Calculated properties

When Y4ZrZn5 (P4/mmm) is calculated with r²SCAN, the net magnetic moment is 0.00 μB per formula unit.

When Co<sub>5</sub>Ga<sub>2</sub>Mn (I4/mmm, #139) is calculated with r²SCAN (remark: the magnetic order is undecided), the magnetic moment is 10.46 μB/formula unit.